[PBEsol] Mn3GeC (Pm-3m) (remark: other calculations of this phase find no net moment): magnetic moment = 2.97 μB per formula unit
[r²SCAN+rVV10] LiSc3Cl8 (R-3m): magnetic moment = 0.00 μB per formula unit
[r²SCAN+U] Gd7Cu15AuTaO32 (#1) (remark: the magnetic order is undecided): magnetic moment = 45.00 μB per formula unit
[r²SCAN+U+rVV10] calcium iron oxide Ca4FeO5 (#12): magnetic moment = 0.00 μB per formula unit
[PBE+U] cadmium cobalt zinc oxide CdCo2Zn7O10 (#156) (remark: another spin order may be lower): magnetic moment = 6.0 μB per formula unit
[PBEsol] Nb-Fe-Re compound Nb10FeRe (#139): magnetic moment = 0.35 μB per formula unit
[r2SCAN] In2N (P-3m1): magnetic moment = 0.00 μB per formula unit
[r²SCAN+rVV10] K2Ag8MnAl5F28 (#3) (remark: the magnetic order is undecided): magnetic moment = 4.00 μB per formula unit
[r²SCANh] gadolinium gallium oxide Gd3GaO6 (#146) (remark: another spin order may be lower): magnetic moment = 21.0 μB per formula unit
[r2SCAN] Ti(SeO3)2 (#14): magnetic moment = 0.00 μB per formula unit
[PBE] Cu4MnCdSn2S8 (#38) (remark: another spin order may be lower): magnetic moment = 4.98 μB per formula unit
[r2SCAN] Ag2SnTe2S (#36): magnetic moment = 0.00 μB per formula unit
[r2SCAN] Ba-Ni-Rh compound Ba2NiRh (#160) (remark: the magnetic order is undecided): magnetic moment = 0.63 μB per formula unit
[r2SCAN] nickel palladium rhodium sulfide NiPdRhS4 (#74): magnetic moment = 0.00 μB per formula unit
[LDA] FeO (Fm-3m) (remark: in its own antiferromagnetic order): magnetic moment = 0.00 μB per formula unit
[vdW-DF-C09] LiVC2O6 (#148) (remark: another spin order may be lower): magnetic moment = 2.0 μB per formula unit